r2SCAN and HSE06 run on NiSnOS (P1̄, No. 2) finished: strongest infrared line wavenumber = 516 1/cm, integrated molar absorption coefficient of the strongest IR band = 916 km/mol, sum of IR intensities = 2718 km/mol, wavenumber of the highest-lying longitudinal polar phonon = 596 1/cm
r2SCAN+rVV10 run on CdPo(100) (F4̄3m, No. 216) finished: surface energy σ = 0.34 J m⁻²